Simulation summary

r²SCAN run on tetragonal YNi2Al2 (space group #139) finished: unit cell volume (10 atoms) = 161.3 Å³
DFT-LDA run on L12 TaRh3 (space group #221) finished: unit cell volume = 55.72 Å³, number of formula units Z = 1, volume per atom = 13.93 Å³